Computed values

At the r2SCAN meta-GGA level, AlCa16Mg12 [Cm, No. 8] shows a g(E_F) of 0.78 per eV per atom. At the r2SCAN meta-GGA level, Fe4NbP2 [P42/mnm, No. 136] shows a g(E_F) of 0.56 per eV per atom.